Formula, Symmetry, Case, Method, Result
iridarsenite (IrAs2), P21/c, -, r2SCAN, energy offset between the first and second valence bands 0.00 eV
CuZn2AlS4, I-42m, -, r2SCAN, hydrostatic piezoelectric coefficient dh 0.0 pC/N; largest shear piezoelectric strain constant 3.1 pC/N; maximum thickness-shear mode (TSM) coupling k² 0.7 %; clamped-film sensing figure of merit 2.2 GV/m
MgCdSn2As4, I-4, "Li on Mg's site, in the growth that favours it most", r2SCAN+rVV10 with HSE06 band edges, formation energy ΔEf with the Fermi level at the center of the bandgap 0.55 eV
NbSeS, P63mc, -, r2SCAN+rVV10, zz component of the S electric-field-gradient tensor in its principal axis system -2.79 ×10²¹ V/m²; EFG asymmetry (S) 0.11; magnitude of the S quadrupole coupling constant 4.68 MHz; highest ν_NQR(S) 2.34 MHz
monoclinic NbLa2LiO6, "P21/c, no. 14", -, r2SCAN, highest lattice vibrational frequency 719 cm⁻¹; average phonon wavenumber 312 cm⁻¹; θD (from mean phonon frequency) 599 K; largest phonon DOS gap 43 cm⁻¹; vibrational energy at 0 K 58.1 meV/atom; mass-specific isochoric heat capacity at 298 K 0.425 kJ/(kg K)
monoclinic NpMg5N5, "C2/m, no. 12", -, r2SCAN, interstitial electron count per f.u. 0.48
tetragonal Rh3FeMg2, "P4/mmm, no. 123", -, r2SCAN, Fe 3d projected DOS at the Fermi level (states/eV per Fe atom) 0.13; Rh 4d projected DOS at the Fermi level (states/eV per Rh atom) 0.30
triclinic C22H24CoN4O8, "P-1, no. 2", -, r2SCAN+rVV10, effective mass of electrons in the [1−1−1] direction 4.5 m0
CsRb2MgCl5, Immm, -, r2SCAN+rVV10, energy offset between the first and second valence bands 0.03 eV
Ag(111) on Ni2B(101) (CuAl2 structure), -, -, r2SCAN+rVV10, ideal work of separation 2.83 J/m²; work of adhesion (capped at twice the metal surface energy) 2.48 J/m²; Young contact angle θY 0 deg; interfacial distance 2.00 Å
orthorhombic Hg2MgO3, "Cmc21, no. 36", -, r2SCAN, density 8.51 g/cm³; decomposition energy (negative if stable) 156 meV/atom; E_coh per atom 2.95 eV/atom
tetragonal Fe2LuSi2, "I4/mmm, no. 139", -, r2SCAN, net spin moment 0.99 μB/atom
orthorhombic IrEu3O7, "Cmcm, no. 63", -, r2SCAN, magnetisation μ0M 1.27 T; spin polarization ratio at the Fermi level 100 %
hexagonal Rb2Cs4PAs, "P-6m2, no. 187", -, r2SCAN, mean atomic volume 45.2 Å^3/atom
film of half-Heusler ThNiSn(110) on cubic BAs(110), -, -, r2SCAN+rVV10, ideal work of separation 2.05 J/m²; shortest film–substrate distance 2.34 Å; interface dipole potential -1.46 eV
tetragonal FeHf2Si2, "P4/mbm, no. 127", -, r2SCAN, colour parameter L* 74; color coordinate a* 1; yellowness (b*) 3; metric chroma C*ab 3